First-principles data

Within DFT (PBEsol), Nb5WCr4 (P4/mmm) (remark: without LO-TO splitting) is found to have an ω_max(Γ) of 283 cm^-1.